At the r²SCAN level, the (010) facet of intermetallic IrRhAl4 [No. 12] (7.1 Å film) shows a density of electronic states g(E) within roughly 0.2 eV on either side of the Fermi level of 0.365 states/eV per atom.
At the GGA-PBEsol level, Mn2N [P63/mmc] (at 6 GPa) shows a density of electronic states g(E) within roughly 0.2 eV on either side of the Fermi level of 0.833 states/eV per atom.
At the r²SCAN level, Zr2Si [I4/mcm] (+1.6% biaxial strain in the (001) plane) shows a density of electronic states g(E) within roughly 0.2 eV on either side of the Fermi level of 0.433 states/eV per atom, a strain energy per atom of 8.286 meV per atom and an average in-plane stress (tensile positive) of 4.205 GPa.
According to mBEEF, LaCo2SnSi [I4mm] has a density of electronic states g(E) within roughly 0.2 eV on either side of the Fermi level of 0.524 states/eV per atom.
According to MS-PBEl, intermetallic YPt2Sn [No. 194] (+3% uniaxial strain along [1-100]) has a density of electronic states g(E) within roughly 0.2 eV on either side of the Fermi level of 0.449 states/eV per atom.
According to HSE, Ge2SnTe4 [No. 12] has a density of electronic states g(E) within roughly 0.2 eV on either side of the Fermi level of 0.341 states/eV per atom.
At the vdW-DF3-opt2 level, ordered WSi0.5Ge1.5 [No. 5] shows a density of electronic states g(E) within roughly 0.2 eV on either side of the Fermi level of 0.429 states/eV per atom.
At the r²SCAN level, Ga4AlAsSb4 [No. 160] shows a density of electronic states g(E) within roughly 0.2 eV on either side of the Fermi level of 0.029 states/eV per atom.
According to GGA-PBEsol, intermetallic TaPd [No. 129] (-0.8% uniaxial strain along [100]) has a density of electronic states g(E) within roughly 0.2 eV on either side of the Fermi level of 0.548 states/eV per atom, an average Fermi velocity of 4.491 10⁵ m/s, a strain energy per atom of 0.392 meV per atom and a uniaxial normal stress (compression negative) of -0.850 GPa.
According to GGA-PBEsol, the (100) facet of intermetallic MgPtIn [No. 107] (13.9 Å film) has a density of electronic states g(E) within roughly 0.2 eV on either side of the Fermi level of 0.278 states/eV per atom.
According to BEEF-vdW, the (110) facet of intermetallic Ir4CoAl5 [No. 123] (6.3 Å film) has a density of electronic states g(E) within roughly 0.2 eV on either side of the Fermi level of 0.550 states/eV per atom and a spin polarisation in the vicinity of the Fermi level of -7.02 %.
According to r²SCAN, the (11-20) facet of ZrNb3Al2C2 (zirconium niobium aluminum carbide) [No. 156] (7.8 Å film) has a density of electronic states g(E) within roughly 0.2 eV on either side of the Fermi level of 0.536 states/eV per atom.
At the HSE level, VRu5 [Cmmm] (on the lattice of VNi5) shows a density of electronic states g(E) within roughly 0.2 eV on either side of the Fermi level of 0.638 states/eV per atom.
According to r2SCAN+SOC, intermetallic ScZrRuPt [No. 216] has a density of electronic states g(E) within roughly 0.2 eV on either side of the Fermi level of 0.719 states/eV per atom.
At the LDA level, TaWGe2Si2 [No. 12] shows a density of electronic states g(E) within roughly 0.2 eV on either side of the Fermi level of 0.256 states/eV per atom.
At the r²SCAN level, NbTaSi2C4 [No. 156] shows a density of electronic states g(E) within roughly 0.2 eV on either side of the Fermi level of 0.348 states/eV per atom.
According to r²SCAN, intermetallic Ca2PdGa3Al4 [No. 115] has a density of electronic states g(E) within roughly 0.2 eV on either side of the Fermi level of 0.294 states/eV per atom, an isotropic shear modulus μ (Hill approximation) of 33.01 GPa, a Hill-averaged Young's modulus of 85.95 GPa, a C11 of 108.7 GPa, a C12 of 48.15 GPa and a C13 of 50.76 GPa.
At the r²SCAN level, the (100) surface of Fe5Rh [C2/m] (12.9 Å film) shows a density of electronic states g(E) within roughly 0.2 eV on either side of the Fermi level of 0.532 states/eV per atom, a spin polarisation in the vicinity of the Fermi level of -51.10 % and a largest local spin magnetic moment μ_spin of 3.279 Bohr magnetons.
According to r²SCAN, Fe6AlGe2 (iron aluminum germanide) [No. 189] has a density of electronic states g(E) within roughly 0.2 eV on either side of the Fermi level of 0.457 states/eV per atom, a spin polarisation in the vicinity of the Fermi level of -52.30 % and a largest local spin magnetic moment μ_spin of 2.760 Bohr magnetons.
At the r2SCAN+rVV10 level, intermetallic MnAu6Ag2 [No. 12] (+2.4% biaxial strain in the (100) plane) shows a density of electronic states g(E) within roughly 0.2 eV on either side of the Fermi level of 0.285 states/eV per atom, a spin polarisation in the vicinity of the Fermi level of 1.09 % and a largest local spin magnetic moment μ_spin of 4.420 Bohr magnetons.
At the LDA level, a (10-11) surface slab of MgSnP (magnesium tin phosphide) (about 8 Å thick (on the ordered crystal's own axes), with Pb for the outermost Sn) shows a density of electronic states g(E) within roughly 0.2 eV on either side of the Fermi level of 0.498 states/eV per atom.
At the r2SCAN+SOC level, intermetallic TiRuRhZn [No. 216] shows a density of electronic states g(E) within roughly 0.2 eV on either side of the Fermi level of 0.712 states/eV per atom and an average Fermi velocity of 3.821 10⁵ m/s.
According to GGA-PBEsol, SrMoF6 (strontium molybdenum fluoride) [No. 148] has a density of electronic states g(E) within roughly 0.2 eV on either side of the Fermi level of 0.961 states/eV per atom, a spin polarisation in the vicinity of the Fermi level of 100 %, an isotropic shear modulus μ (Hill approximation) of 17.76 GPa, a Hill-averaged Young's modulus of 46.79 GPa, a C11 of 67.49 GPa and a C12 of 20.01 GPa.
According to LDA, rock-salt TiN [Fm-3m] (+2% biaxial strain in the (111) plane, other dimensions held) has a density of electronic states g(E) within roughly 0.2 eV on either side of the Fermi level of 0.415 states/eV per atom, an average Fermi velocity of 7.060 10⁵ m/s, a strain energy per atom of 16.38 meV per atom and an average in-plane stress (tensile positive) of 13.91 GPa.